First-principles data

1. LuHf2TiRu2Ir2 (R-3m): r2SCAN meta-GGA (remark: the magnetic order is undecided) total magnetic moment 0.38 μB/formula unit
2. Ir3Cu (Pm-3m): r2SCAN meta-GGA total magnetic moment 0.00 μB/formula unit
3. Ti2CN (R-3m): r2SCAN meta-GGA total magnetic moment 0.00 μB/formula unit
4. chalcopyrite LiInSe2 (I-42d): r2SCAN meta-GGA total magnetic moment 0.00 μB/formula unit
5. CaMg4Sn2 (P42/mnm): r2SCAN meta-GGA total magnetic moment 0.00 μB/formula unit
6. W2Se3S (Cmce): r2SCAN meta-GGA total magnetic moment 0.00 μB/formula unit
7. MnPb3S2Te2 (R-3m): DFT (PBEsol) (remark: another spin order may be lower) total magnetic moment 5.00 μB/formula unit
8. Li2HfO3 (C2/c): r2SCAN meta-GGA total magnetic moment 0.00 μB/formula unit
9. MnTi3Se6S2 (C2/m): r2SCAN+rVV10 total magnetic moment 0.00 μB/formula unit
10. Ni3V(PO4)4 (Pm): r2SCAN+U total magnetic moment 5.00 μB/formula unit
11. VSnSe4 (P2/m): DFT-LDA (remark: another spin order may be lower) total magnetic moment 0.62 μB/formula unit
12. TlNO2 (C2/c): r2SCAN meta-GGA total magnetic moment 0.00 μB/formula unit
13. MgCdO2 (Pna21): HSEsol total magnetic moment 0.00 μB/formula unit
14. MgGa2SnN4 (Pmn21): r2SCAN meta-GGA total magnetic moment 0.00 μB/formula unit
15. Ba2PtTiO6 (Fm-3m): r2SCAN meta-GGA total magnetic moment 0.00 μB/formula unit
16. Heusler compound Ru2CrSi: DFT (PBE) total magnetic moment 0.00 μB/formula unit